{"formula": "YGaN2", "sg": "R3m", "xc": "HSE06", "calculated smallest direct gap [eV]": 2.340, "hole mass (harmonic mean over directions) [m_e]": 0.560}
{"formula": "Sr2YCoO6", "sg": "I4/mmm", "xc": "r²SCAN+U shifted to the HSE06 gap", "refractive index at 589 nm (across c)": 2.97, "refractive index at 589 nm (along c)": 3.35}
{"formula": "BaTe (100)/cubic ZrO2 (110)", "xc": "r²SCAN+rVV10 with HSE06 band edges", "valence offset (film less substrate) [eV]": 2.55, "conduction offset (film less substrate) [eV]": -0.399}
{"formula": "Ba(H2PO2)2", "sg": "Ccce", "case": "electron carriers", "xc": "r²SCAN + SOC", "highest power factor over relaxation time (300 K) [×10¹⁰ W/(m K² s)]": 3.6, "highest power factor over relaxation time (600 K) [×10¹⁰ W/(m K² s)]": 9.7, "highest power factor over relaxation time (900 K) [×10¹⁰ W/(m K² s)]": 17}